Simulation summary

## B2 RhAl (Pm-3m), holes
HSE06 + SOC results
thermoelectric power at 600 K and a carrier density of 1e+18 cm⁻³: -6 μV/K
thermoelectric power at 600 K and a carrier density of 1e+19 cm⁻³: -6 μV/K
thermoelectric power at 600 K and a carrier density of 1e+20 cm⁻³: -6 μV/K
thermoelectric power at 600 K and a carrier density of 1e+21 cm⁻³: -5 μV/K

## K2PbBe2F8 (R-3m, No. 166), hole carriers
r2SCAN + SOC results
remark: The holes are so heavy that they may hop rather than move in bands, which the calculation assumes
thermoelectric power at 600 K and a carrier density of 1e+18 cm⁻³: 818 μV/K
thermoelectric power at 600 K and a carrier density of 1e+19 cm⁻³: 620 μV/K
thermoelectric power at 600 K and a carrier density of 1e+20 cm⁻³: 421 μV/K
thermoelectric power at 600 K and a carrier density of 1e+21 cm⁻³: 219 μV/K